Simulation summary

[DFT-r2SCAN] LaCrGe3 (P63/mmc): shear modulus = 56.3 GPa, Young's modulus = 136 GPa, Poisson ratio = 0.21, density = 6.86 g/cm³, hydrostatic bulk modulus = 75.0 GPa, universal anisotropy index = 0.25
[DFT-PBEsol] LiRhSe2 (P-3m1): volume = 17 Å³/atom
[DFT-r2SCAN] Sc2O2Se (Pnma): formation energy = -3.2 eV/atom
[DFT-r2SCAN] Sr2Pt4In3Bi (P-4m2): quadrupole coupling size (Bi) = 211 MHz, highest NQR line (Bi) = 35.2 MHz
[DFT-r2SCAN] NiCu2Au (I-4m2): colour CIELAB (L*) = 83, colour CIELAB (a*) = -1, colour CIELAB (b*) = 4, colour CIELAB (C*) = 4
[N12] Be2HgZnTe4 (Pmm2) (remark: doubtful): mean electronic relative permittivity = 9.475, long-wavelength refractive index (mean over directions) = 3.078
[DFT-r2SCAN] Ti2TlC MAX phase: states at the Fermi level per eV per atom of its element (Ti 3d) = 0.47, states at the Fermi level per eV per atom of its element (Tl 6s) = 0.030, states at the Fermi level per eV per atom of its element (Tl 6p) = 0.099, states at the Fermi level per eV per atom of its element (C 2p) = 0.020
[r²SCAN+rVV10] Tl2B2Se7 (C2/c): isochoric specific heat at 298 K = 0.246 J/(g K)
[r²SCAN+rVV10] MgZn2Te3 (Cc), at 300 K: lattice thermal conductivity within one 100 nm grain (a) = 4.0 W/(m K), lattice thermal conductivity within one 100 nm grain (b) = 3.6 W/(m K), lattice thermal conductivity within one 100 nm grain (c) = 4.1 W/(m K)
[DFT-r2SCAN] CeRhIn5 (P4/mmm): formation energy = -0.6 eV/atom
[DFT-r2SCAN] Nb2Sn (Cmmm): volume = 19 Å³/atom
[r²SCAN+SOC] potassium tetraiodoaurate(III) (P21/c): valence spin splitting = 0.00 meV, valence spin splitting coefficient α = 0.00 eV Å, conduction spin splitting = 0.00 meV, conduction spin splitting coefficient α = 0.00 eV Å
[DFT-r2SCAN] SrGaPuO5 (C2/c): energy above hull = 60 meV/atom, cohesive energy = 5.58 eV/atom, density = 6.63 g/cm³, formation energy with spin-orbit coupling = -2.871 eV/atom
[DFT-r2SCAN] IrCo2Pt (R-3m), (11-20) surface plane, 5.3-Å-thick slab: work function = 4.7 eV
[r²SCAN+rVV10] Pm-3m LaAlO3(110), distorted by relaxation, on P42/mnm RuO2(100) (remark: this method missed its lab check): electronic permittivity of the film along the normal = 4.46
[r²SCAN+U] Cu2FeGaO4 (P-3m1): electron effective mass = 3.10 m_e